DFT results

compound, symmetry, case, method, electron work function [eV]
BiInO2, P63/mmc, "(0001) surface, ending in Bi over O", r2SCAN meta-GGA, 3.45
BaMo6S8 (10-11), "R-3, #148", S termination above Mo, r2SCAN meta-GGA, 5.47
NSbZn (001), "Cm, #8", "Sb termination above Zn, Zn, Sb and N", r2SCAN+rVV10, 4.73
Ba2IrO6Ti (110), "Fm-3m, #225", half a plane of O termination above Ba2TiIrO2, r2SCAN meta-GGA, 4.86
CuPSr (11-20), "P-6m2, #187", t_film = 14.1 Å, DFT (PBEsol), 3.10
As2F2OSr2Ti2 (101), "I4/mmm, #139", As termination above Ti, r2SCAN meta-GGA, 4.37
Ba2LiScSi2 (001), "P-4m2, #115", -, r2SCAN+rVV10, 1.95
Al2GaGeIr4K (001), "P4/nmm, #129", -, r2SCAN meta-GGA, 1.99